Calculations on α-PbO2-type tin dioxide with r2SCAN yield a volume of the unit cell (12 atoms) of 142.3 Å³.
Calculations on CsTlF2 (P21/m) with r²SCAN+rVV10 yield a volume of the unit cell of 186.7 Å³, a number of formula units Z of 2 and a volume per atom of 23.34 Å³.
With MACE-MPA-0 (machine-learned potential), we obtain for KAgH2O2 (Pm) a volume of the unit cell of 92.68 Å³ and a number of formula units Z of 1.
Calculations on RbSn2Br5 (I4/mcm) with r2SCAN yield a volume of the unit cell of 1081 Å³ and a number of formula units Z of 4.
Calculations on MgZnTl2F6 (Fm-3m) with LDA yield a volume of the unit cell of 517.8 Å³ and a number of atoms in the cell of 40.
With PET-MAD-S 1.6 (machine-learned potential), we obtain for Mg3SSe2 (P-3m1) a volume of the unit cell (6 atoms) of 117.4 Å³.
Calculations on NaTlZn2F6 (P4/mmm) with r²SCAN+rVV10 yield a volume of the unit cell (Z = 1) of 130.6 Å³ and a volume per atom of 13.06 Å³.
With MS1, we obtain for Ti2InZn (P4/mmm) a volume of the unit cell of 68.47 Å³, a number of formula units Z of 1 and a volume per atom of 17.12 Å³.
Calculations on MgZnO2 (P3m1) with PBEsol yield a volume of the unit cell of 47.33 Å³ and a number of formula units Z of 1.
Calculations on Mg2ZrZn3 (P4/mmm) with r2SCAN yield a volume of the unit cell of 105.0 Å³, a number of atoms in the cell of 6 and a volume per atom of 17.50 Å³.
With LDA, we obtain for Tl3VS4 (I-43m) a volume of the unit cell (16 atoms) of 389.0 Å³.
With r2SCAN, we obtain for YCuOBr2 (P4/nmm) a volume of the unit cell of 219.4 Å³, a number of atoms in the cell of 10 and a volume per atom of 21.94 Å³.